Simulation summary

[HSE] Cu2Rb2S4Ti (P42/mcm), (100) surface plane, outermost layer half a layer of Cu, subsurface Rb, from the bulk band edges: surface EA = 1.6 eV
[r²SCAN] H6RuSr2 (Fm-3m), (110) surface plane, thickness t = 8.0 Å: surface EA = 1.9 eV
[HSE] spinel CdS4Y2, (111) surface plane, outermost layer half a layer of Y, subsurface Cd, from the bulk band edges: surface EA = 3.2 eV
[r²SCAN] cubic antiperovskite Ca3OSi, (210) surface plane, outermost layer half a layer of CaSi, subsurface Ca2O, from the bulk band edges: surface EA = 2.5 eV
[r²SCAN] AlGa3N6Sc2 (C2/m), (100) surface plane, thickness t = 9.1 Å: surface EA = 2.8 eV
[HSE] Ni2O8Te3 (C2/c), (001) surface plane, outermost layer O, subsurface Te, from the bulk band edges: surface EA = 2.0 eV
[r²SCAN] thortveitite-type O7V2Zn2, (021) surface plane, outermost layer O, subsurface O, from the bulk band edges: surface EA = 5.6 eV
[LDA+SOC] 2H-CdI2, 2D sheet, 2 monolayers: surface EA = 4.2 eV
[HSE] CdMg2S4Zn (I-42m), (101) surface plane, outermost layer half a layer of S, subsurface Mg, from the bulk band edges: surface EA = 3.7 eV
[HSE] BeCdS2 (I-42d), (001) surface plane, outermost layer Be (out of CdBe), subsurface 2 S, from the bulk band edges: surface EA = 3.1 eV
[GGA-PBEsol] Ge2Si (I41/amd), (101) surface plane, slab thickness 11.6 Å, H-passivated: surface EA = 3.5 eV
[GGA-PBEsol] O4Rb2U (I4/mmm), (100) surface plane, thickness t = 8.7 Å: surface EA = 2.3 eV
[HSE] CaYCuTe3 (P21/m), (001) surface, ending in 2 Te over Y, from the bulk band edges: surface EA = 4.0 eV
[rev-vdW-DF2] BSe (R-3m), 2D sheet, 2 monolayers: surface EA = 3.1 eV
[r²SCAN] AgC3N3Rb2S3 (P21/c), (010) surface plane, outermost layer Rb, subsurface N, from the bulk band edges: surface EA = 1.7 eV
[r2SCAN+D3(BJ)] GeP (R3m), sheet, 1 layer: surface EA = 4.3 eV